orthorhombic Pt2ScSi (Cmcm, #63) / optB86b-vdW / E_f: -1.15 eV atom⁻¹
tetragonal ZnSnP2 (zinc tin phosphide) (P-42c, #112) / HSE06 / theoretical direct gap Eg^dir: 1.44 eV / theoretical electronic band gap Eg with SOC included: 1.28 eV; vs measured: ZnSnP2 (I-42d): band gap = 1.66 eV
tetragonal AgAuSr2 (P4/mmm, #123) / HISS / N(E) within ~0.2 eV of EF: 0.696 states/eV per atom / mean carrier speed at the Fermi energy: 5.754 10⁵ m/s / Hill shear modulus: 15.44 GPa / Hill-averaged Young's modulus: 39.55 GPa / c11: 55.96 GPa / c12: 17.38 GPa
monoclinic PdMgLa2O6 (P21/c, #14), holes / r2SCAN + SOC / 900 K Seebeck coefficient when doped to 1e+18 carriers per cubic centimeter: 822 μV K⁻¹ / 900 K Seebeck coefficient when doped to 1e+19 carriers per cubic centimeter: 623 μV K⁻¹ / 900 K Seebeck coefficient when doped to 1e+20 carriers per cubic centimeter: 425 μV K⁻¹ / 900 K Seebeck coefficient when doped to 1e+21 carriers per cubic centimeter: 229 μV K⁻¹
tetragonal Ir4MgCa2P3 (P-4m2, #115) / r2SCAN / E_f: -0.85 eV atom⁻¹
triclinic Nb2Se9(001)/cubic ZnFe2O4(100) / r2SCAN+rVV10 with HSE06 band edges / valence-band offset (Nb2Se9 minus ZnFe2O4): 1.65 eV / conduction-band offset (Nb2Se9 minus ZnFe2O4): 0.25 eV
hcp Ag (P63/mmc), (10-11) surface / r2SCAN / electron work function: 4.24 eV; vs measured: Ag (phase not stated): work function = 4.5 eV (approximate value, before Cs deposition)
rhombohedral ordered AlP0.5Sb0.5 (R3m, #160), +2.25% uniaxial strain along [0001] / r2SCAN / lowest zone-centre optic mode frequency (negative when imaginary): 49.08 1/cm